Simulation summary

[r²SCAN+U+rVV10] Mn2Na3Cl8 (C2/m): shortest Mn–Cl bond length = 2.34 Å, shortest Na–Cl bond length = 2.68 Å
[DFT-r2SCAN] CsSr(CO3)2 (C2/c): shortest C–O bond length = 1.27 Å, shortest Sr–O bond length = 2.52 Å, shortest Cs–O bond length = 3.06 Å
[r²SCAN+rVV10] Ca2PI (R-3m): shortest Ca–P bond length = 2.84 Å, shortest Ca–I bond length = 3.36 Å
[DFT-r2SCAN] GaPtBa2 (P21/m): shortest Pt–Ga bond length = 2.53 Å, shortest Ba–Pt bond length = 3.26 Å
[DFT-r2SCAN] CuPO3 (C2/m): shortest P–O bond length = 1.50 Å, shortest Cu–O bond length = 1.90 Å
[DFT-r2SCAN] Mo4Nd2O15 (P-1): shortest Mo–O bond length = 1.68 Å, shortest Nd–O bond length = 2.35 Å
[DFT-r2SCAN] BaIr2Ga2 (I4/mmm): shortest Ir–Ga bond length = 2.48 Å, shortest Ba–Ir bond length = 3.45 Å
[DFT-r2SCAN] ZnRhNiMn (F-43m): shortest Mn–Ni bond length = 2.55 Å, shortest Rh–Zn bond length = 2.55 Å
[r²SCAN+rVV10] Bi5In2Ba2 (P4/mmm): closest In–In contact distance = 2.76 Å, shortest In–Bi bond length = 3.07 Å, shortest Ba–Bi bond length = 3.62 Å, shortest Ba–In bond length = 3.87 Å
[DFT-r2SCAN] IrLi2Na3O6 (C2/m): shortest Ir–O bond length = 1.90 Å, shortest Li–O bond length = 2.12 Å, shortest Na–O bond length = 2.27 Å
[DFT-r2SCAN] PtNaCsH6 (P312): shortest Pt–H bond length = 1.63 Å, shortest Na–H bond length = 2.31 Å, shortest Cs–H bond length = 2.92 Å
[DFT-r2SCAN] PtLa (Cmcm): shortest La–Pt bond length = 3.05 Å
[DFT-r2SCAN] ULi7S6 (R3): shortest Li–S bond length = 2.39 Å, shortest U–S bond length = 2.62 Å
[r²SCAN+rVV10] KBiPo2 (R-3m): shortest Bi–Po bond length = 3.23 Å, shortest K–Po bond length = 3.58 Å
[DFT-r2SCAN] TiP4O12 (C2/c): shortest P–O bond length = 1.45 Å, shortest Ti–O bond length = 1.91 Å
[DFT-r2SCAN] Ti3Au2In3 (P-62m): shortest Ti–Au bond length = 2.78 Å, shortest Au–In bond length = 2.93 Å
[r²SCAN+rVV10] CsSbSe2 (P21/c): shortest Sb–Se bond length = 2.55 Å, shortest Cs–Se bond length = 3.64 Å
[r²SCAN+rVV10] HgEuBaTe3 (Cmcm): shortest Hg–Te bond length = 2.82 Å, shortest Eu–Te bond length = 3.24 Å, shortest Ba–Te bond length = 3.49 Å
[DFT-r2SCAN] Sn8GaLa2 (P4/mmm): shortest Ga–Sn bond length = 3.08 Å, closest Sn–Sn contact distance = 3.28 Å, shortest La–Sn bond length = 3.30 Å
[DFT-r2SCAN] Zn3Pt2La (P6/mmm): shortest Pt–Zn bond length = 2.63 Å, shortest La–Pt bond length = 3.15 Å
[r²SCAN+rVV10] SnY6Si2Te3 (C2/m): shortest Y–Si bond length = 2.88 Å, shortest Y–Sn bond length = 3.01 Å, shortest Y–Te bond length = 3.09 Å
[r²SCAN+rVV10] U2MgRb2S6 (C2/m): shortest Mg–S bond length = 2.65 Å, shortest U–S bond length = 2.70 Å, shortest Rb–S bond length = 3.31 Å
[r²SCAN+rVV10] C7H10O5 (P1): shortest H–O bond length = 0.99 Å, shortest C–H bond length = 1.09 Å, shortest C–O bond length = 1.22 Å
[DFT-r2SCAN] OsCdCa2O6 (R3): shortest Os–O bond length = 1.91 Å, shortest Cd–O bond length = 2.20 Å, shortest Ca–O bond length = 2.27 Å
[r²SCAN+U] PuSr2CsO5 (Immm): shortest Pu–O bond length = 2.12 Å, shortest Sr–O bond length = 2.44 Å, shortest Cs–O bond length = 3.24 Å
[DFT-r2SCAN] Ir2Mg (C2/m): closest Ir–Ir contact distance = 2.62 Å, shortest Mg–Ir bond length = 2.64 Å
[DFT-r2SCAN] RuFe5V6 (Immm): shortest V–Fe bond length = 2.52 Å, shortest V–Ru bond length = 2.55 Å
[r²SCAN+rVV10] HTeSe2 (C2/m): shortest H–Se bond length = 1.48 Å, shortest Te–Se bond length = 2.58 Å
[DFT-r2SCAN] Al3CuGd3Ge2 (P-62m): shortest Cu–Al bond length = 2.65 Å, shortest Al–Ge bond length = 2.79 Å, shortest Gd–Cu bond length = 2.84 Å
[r²SCAN+rVV10] TcThBr (R-3m): closest Tc–Tc contact distance = 2.47 Å, shortest Th–Tc bond length = 2.95 Å, shortest Th–Br bond length = 3.13 Å
[DFT-r2SCAN] CoZrSi (P4/nmm): shortest Co–Si bond length = 2.32 Å, shortest Zr–Si bond length = 2.75 Å
[DFT-r2SCAN] Au2Pd2Sr3Si4 (Immm): closest Si–Si contact distance = 2.36 Å, shortest Pd–Si bond length = 2.47 Å, shortest Au–Si bond length = 2.52 Å, shortest Sr–Pd bond length = 3.28 Å, shortest Sr–Au bond length = 3.30 Å